DFT results

Within r²SCAN, Ba₃Gd₂IrO₉ (P3̄m1) is found to have a net magnetization of 0.54 T.
Within r²SCAN, Tl4MnIn3S8 (R-3m) is found to have a net magnetization of 0.13 T and a spin polarization of the density of states at the Fermi level of 80 %.
Within r²SCAN, Cu₆FeGeS₈ (F4̄3m) is found to have a net magnetization of 0.085 T and a spin polarization of the density of states at the Fermi level of 42 %.
Within r²SCAN, SrGa₃(BO₃)₄ (R32) is found to have a net magnetization of 0.058 T and a spin polarization of the density of states at the Fermi level of -100 %.
Within r²SCAN, TiPd12Ag3 (P4/mmm) is found to have a net magnetization of 0.029 T and a spin polarization of the density of states at the Fermi level of -7 %.
Within r²SCAN, La₂PuS₅ (Pnma) is found to have a net magnetization of 0.25 T.
Within r²SCAN, BaLaAu₂Sn₂ (P3̄m1) is found to have a net magnetization of 0.039 T and a spin polarization of the density of states at the Fermi level of -39 %.
Within r²SCAN+U, Ba₃ScU₂O₉ (Cm) is found to have a net magnetization of 0.14 T.
Within r²SCAN, CoNi15Ge4 (P4/mmm) is found to have a net magnetization of 0.30 T and a spin polarization of the density of states at the Fermi level of -62 %.
LaUBe₂₆ (F432) was studied in r²SCAN, where its net magnetization equals 0.11 T and its spin polarization of the density of states at the Fermi level equals 1 %.
Within r²SCAN+U, TiNb₃O₂Cl₇ (C2/c) is found to have a net magnetization of 0.039 T.
NaCr₂Se₄ (P2/m) was studied in r²SCAN, where its net magnetization equals 0.39 T and its spin polarization of the density of states at the Fermi level equals 67 %.
Na₂VSiO₄(CO₃) (P2₁/m) was studied in r²SCAN+U, where its net magnetization equals 0.076 T.
Within r²SCAN, RbAgIrF6 (C2) is found to have a net magnetization of 0.067 T.
Cs₃NaCa₂F₉ (P3̄m1) was studied in r²SCAN, where its net magnetization equals 0.042 T and its spin polarization of the density of states at the Fermi level equals -100 %.
Ni4Rh2Pt3 (C2/m) was studied in r²SCAN, where its net magnetization equals 0.64 T and its spin polarization of the density of states at the Fermi level equals -57 %.